With r²SCAN, we obtain for V15Ta (Cmmm) a cell volume (Z = 2) of 436.1 Å³ and a volume per atom of 13.63 Å³.